First-principles data

Crystal  Space group  Theory  Result
GaLaSe$_{2}$  Cmcm  r2SCAN  volume of the unit cell (Z = 4) 442.2 Å³; volume per atom 27.64 Å³
rubidium hexafluorobismuthate  R$\bar{3}$  PBE  volume of the unit cell (hexagonal axes) 459.8 Å³; number of formula units Z 3; volume per atom 19.16 Å³
HfSrPbS$_{4}$  Cmmm  r2SCAN  volume of the unit cell (Z = 4) 720.7 Å³
Pb$_{3}$Y  Pm$\bar{3}$m  r2SCAN  volume of the unit cell 115.0 Å³; number of atoms in the cell 4
LaCoAlCmO6  R3  r2SCAN+U  volume of the unit cell (hexagonal axes, 30 atoms) 324.3 Å³
bismuth indate  R32  SevenNet-0 (machine-learned potential)  volume of the unit cell (hexagonal axes) 453.0 Å³; number of atoms in the cell 30; volume per atom 15.10 Å³
BaAuAl  P63/mmc  r2SCAN+rVV10  volume of the unit cell 173.6 Å³; number of atoms in the cell 6
Al$_{2}$NaS$_{3}$I  Cm  r2SCAN  volume of the unit cell 371.9 Å³; number of formula units Z 2
Cd$_{5}$SeS$_{2}$Te$_{2}$  Cm  PBEsol  volume of the unit cell 578.5 Å³; number of atoms in the cell 20
RbCu2TaTe4  Ama2  r2SCAN  volume of the unit cell (32 atoms) 1028 Å³
FeRaTeO$_{6}$  P312  r2SCAN+U  volume of the unit cell (Z = 1) 139.7 Å³
Sn$_{3}$Ir$_{2}$  P$\bar{3}$m1  r2SCAN  volume of the unit cell 99.50 Å³; number of formula units Z 1
half-Heusler RhTiSb  -  r2SCAN+rVV10  volume of the unit cell (Z = 4) 225.5 Å³
ReOs$_{2}$Bi$_{3}$O$_{11}$  Pnnn  r2SCAN  volume of the unit cell 821.4 Å³; number of atoms in the cell 68; volume per atom 12.08 Å³
AgYSe$_{2}$  P$\bar{4}$2$_{1}$m  PBEsol  volume of the unit cell (8 atoms) 187.1 Å³; volume per atom 23.38 Å³
CrNi6Rh  Fmmm  r2SCAN  volume of the unit cell (Z = 4) 362.2 Å³
NiSc  Pm$\bar{3}$m  SevenNet-l3i5 (machine-learned potential)  volume of the unit cell 31.67 Å³; number of formula units Z 1
Co$_{2}$ScSb  Fm$\bar{3}$m  PBE  volume of the unit cell (16 atoms) 239.8 Å³; volume per atom 14.99 Å³
Ta$_{2}$Br$_{5}$Cl$_{3}$  Cm  PBE+D3(BJ)  volume of the unit cell 547.2 Å³; number of formula units Z 2
Cd2Zn2STe2Se  Pm  PET-OMAD-S (machine-learned potential)  volume of the unit cell 216.9 Å³; number of atoms in the cell 8
TaTi$_{2}$Sb  P4/mmm  optB88-vdW  volume of the unit cell (4 atoms) 73.51 Å³
SbB$_{3}$S$_{6}$  P$\bar{1}$  r2SCAN  volume of the unit cell (Z = 2) 555.6 Å³
AlZnCuBa  R3m  SevenNet-0 (machine-learned potential)  volume of the unit cell (hexagonal axes) 292.9 Å³; number of atoms in the cell 12
Na2CaCu2Si2Se6  C2  r2SCAN+rVV10  volume of the unit cell 607.6 Å³; number of formula units Z 2